Calculated properties

delta′-NbN [P63/mmc] | LDA | volume of the conventional unit cell 41.10 Å³ | number of atoms in the cell 4 | volume per atom 10.28 Å³
EuOs2P2 [I4/mmm] | r2SCAN | conventional cell volume (Z = 2) 176.5 Å³
In8Sb7As [Fmm2] | PBEsol | cell volume V 2162 Å³ | number of formula units Z 4
Sr2Pd4CuSn3 [P-4m2] | r2SCAN | volume of the unit cell 222.1 Å³ | number of atoms in the cell 10
scheelite-type BaWO4 [I41/a] | CHGNet 0.3.0 (machine-learned potential) | cell volume (24 atoms) 422.4 Å³
Sb(NH2)S [Immm] | HSE06+D3 | unit cell volume (Z = 4) 281.4 Å³
ZrNbGe [P4/nmm] | vdW-DF2 | volume of the unit cell (Z = 2) 119.9 Å³ | volume per atom 19.98 Å³
Zr2WAu [Fm-3m] | PBEsol | unit cell volume (16 atoms) 297.6 Å³ | volume per atom 18.60 Å³
Ni5Si3 [Amm2] | r2SCAN | unit-cell volume 187.2 Å³ | number of formula units Z 2
Be5PoTe4 [R3m] | r2SCAN+rVV10 | cell volume V (hexagonal axes, Z = 3) 686.7 Å³
AgCu2GaS4 [Fmm2] | PET-OMat-S (machine-learned potential) | cell volume (Z = 4) 630.3 Å³
Cu3Au3Sn2 [R-3m] | PBEsol | volume of the conventional unit cell (hexagonal axes, Z = 3) 396.2 Å³
LaY3Ga4 [P4/mmm] | r2SCAN | conventional cell volume (Z = 1) 189.9 Å³
Ti7SiC8 [P3m1] | optB88-vdW | conventional cell volume (Z = 1) 190.9 Å³
B4N3P [P-6m2] | GFN1-xTB (tight binding) (remark: doubtful: it relaxed to a cell whose proportions differ from the given one's by over 8%) | volume of the conventional unit cell 83.99 Å³ | number of atoms in the cell 8
Ti2TaNbSi8 [Cm] | PET-MAD-S 1.6 (machine-learned potential) | conventional cell volume (24 atoms) 344.3 Å³